Formula & Space group & Case & Theory & Constrained-RPA on-site interaction U for the frontier d manifold [eV] & Constrained-RPA Hund's rule coupling in the frontier d manifold [eV] & U/W for the frontier d manifold in the constrained random-phase approximation & Interionic electron-transfer cost normalised to the hopping-induced spread of the orbitals \\
\hline
ZrVO$_{4}$ & P2/c, monoclinic & bands: r2scan & constrained RPA (on r2SCAN's bands without spin) & 3.2 & 0.39 & 2.15 & 2.82 \\